* CaTiF5 (P21/c): r²SCAN+U Vzz at the Ca nucleus -2.26 ×10²¹ V/m², calcium electric field gradient (EFG) asymmetry parameter 0.59, Ca quadrupolar coupling magnitude 2.23 MHz, highest NQR transition frequency for Ca 0.461 MHz, Vzz at the Ti nucleus 6.94 ×10²¹ V/m², titanium electric field gradient (EFG) asymmetry parameter 0.83
* VMnPd6 (P4/mmm): r2SCAN Vzz at the V nucleus -0.03 ×10²¹ V/m², Vzz at the Mn nucleus 0.49 ×10²¹ V/m², manganese electric field gradient (EFG) asymmetry parameter 0.00, Mn quadrupolar coupling magnitude 3.93 MHz, highest NQR transition frequency for Mn 1.18 MHz
* Ag2SeO4 (silver(I) selenate) (I-42m): r2SCAN Vzz at the Ag nucleus 13.2 ×10²¹ V/m², silver electric field gradient (EFG) asymmetry parameter 0.00, Vzz at the Se nucleus 0.21 ×10²¹ V/m², selenium electric field gradient (EFG) asymmetry parameter 0.00, Vzz at the O nucleus 16.9 ×10²¹ V/m², oxygen electric field gradient (EFG) asymmetry parameter 0.35
* K12O3SI4 (Im-3m): r²SCAN+rVV10 Vzz at the O nucleus -2.74 ×10²¹ V/m², oxygen electric field gradient (EFG) asymmetry parameter 0.00, O quadrupolar coupling magnitude 1.70 MHz, highest NQR transition frequency for O 0.509 MHz, Vzz at the S nucleus 0.00 ×10²¹ V/m², Vzz at the I nucleus -5.40 ×10²¹ V/m²
* Sc2Bi (I4/mmm): r2SCAN Vzz at the Bi nucleus -2.41 ×10²¹ V/m², bismuth electric field gradient (EFG) asymmetry parameter 0.00, Bi quadrupolar coupling magnitude 24.6 MHz, highest NQR transition frequency for Bi 4.10 MHz
* ordered Sc3Se0.5S1.5 (P21/m): r2SCAN Vzz at the Se nucleus 6.02 ×10²¹ V/m², selenium electric field gradient (EFG) asymmetry parameter 0.55
* VFeCoNi (Pmmm): r2SCAN Vzz at the Co nucleus -1.04 ×10²¹ V/m², cobalt electric field gradient (EFG) asymmetry parameter 0.52, Co quadrupolar coupling magnitude 10.6 MHz, highest NQR transition frequency for Co 2.20 MHz, Vzz at the Ni nucleus -1.88 ×10²¹ V/m², nickel electric field gradient (EFG) asymmetry parameter 0.18
* C5H4N2O5Pb (P21/c): r²SCAN+rVV10 Vzz at the Pb nucleus -12.9 ×10²¹ V/m², lead electric field gradient (EFG) asymmetry parameter 0.09
* TiPdCu2 (Pmmn): r2SCAN Vzz at the Ti nucleus -1.90 ×10²¹ V/m², titanium electric field gradient (EFG) asymmetry parameter 0.05, Ti quadrupolar coupling magnitude 11.3 MHz, highest NQR transition frequency for Ti 2.43 MHz, Vzz at the Pd nucleus 9.72 ×10²¹ V/m², palladium electric field gradient (EFG) asymmetry parameter 0.80
* Cs2Np2SeS3 (P3m1): r²SCAN+rVV10 Vzz at the Se nucleus 0.91 ×10²¹ V/m², selenium electric field gradient (EFG) asymmetry parameter 0.82
* CaPdIn6 (P4/mmm): r2SCAN Vzz at the Ca nucleus 1.37 ×10²¹ V/m², calcium electric field gradient (EFG) asymmetry parameter 0.00, Ca quadrupolar coupling magnitude 1.35 MHz, highest NQR transition frequency for Ca 0.289 MHz, Vzz at the Pd nucleus -0.91 ×10²¹ V/m², palladium electric field gradient (EFG) asymmetry parameter 0.00
* TlNiCl3 (P63/mmc): r²SCAN+U Vzz at the Tl nucleus 5.37 ×10²¹ V/m², thallium electric field gradient (EFG) asymmetry parameter 0.00, Vzz at the Ni nucleus 0.199 ×10²¹ V/m², nickel electric field gradient (EFG) asymmetry parameter 0.10, Ni quadrupolar coupling magnitude 0.779 MHz, highest NQR transition frequency for Ni 0.390 MHz